DFT results

According to DD-RSH-CAM, H_i in calcite-type scandium borate has a transition level above valence band (+1/-1) of 5.62 eV and a transition level below conduction band (+1/-1) of 2.76 eV.

According to DFT (r2SCAN), the (Ta_Hf–La_Hf) defect complex in HfO2 (hafnium dioxide) in Pca21, no. 29 (remark: some electrons of La_Hf–Ta_Hf(-4) may be the host's own; La_Hf–Ta_Hf(-4) may not be converged; some electrons of La_Hf–Ta_Hf(-5) may be the host's own; La_Hf–Ta_Hf(-5) may not be converged) has a transition level above valence band (-4/-5) of 4.90 eV.

In experiments on GaAs (F-43m), the defect level above the valence band is 28.4 meV (for Be, acceptor, Be-implanted, photoluminescence) and the defect level above the valence band is 29 meV (for Be, shallow acceptor). According to hybrid DFT (HSE06), Be on Ga's site in zinc-blende GaAs in F-43m has a transition level above valence band (0/-1) of 0.03 eV and a transition level below conduction band (0/-1) of 1.32 eV.

At the hybrid DFT (HSE06) level, Va_Ge in Ba2GeO4 (barium orthogermanate) in P21/c, no. 14 shows a transition level above valence band (0/-2) of 2.83 eV, a transition level below conduction band (0/-2) of 3.00 eV, a transition level above valence band (-2/-4) of 3.32 eV and a transition level below conduction band (-2/-4) of 2.50 eV.

According to hybrid DFT (HSE06), H_i in Bi3TaO7 in P-1, no. 2 (remark: further charges may be stable) has a transition level above valence band (+1/-1) of 2.80 eV and a transition level below conduction band (+1/-1) of 0.93 eV.

According to r2SCAN+rVV10 with HSE06 band edges, Va_Cl in PrErH2Cl4 in P-6m2, no. 187 (2h position, fractional coordinates 1/3, 2/3, 0.37) (remark: further charges may be stable; 4f levels left out) has a transition level above valence band (+1/0) of 3.32 eV, a transition level below conduction band (+1/0) of 1.68 eV, a transition level above valence band (0/-1) of 4.66 eV and a transition level below conduction band (0/-1) of 0.34 eV.

According to PBE0, La on Al's site next to Y on Al's site in α-Al2O3 in R-3c has a transition level above valence band (+2/+1) of 0.83 eV, a transition level above valence band (+1/0) of 1.32 eV and a transition level above valence band (0/-1) of 8.33 eV.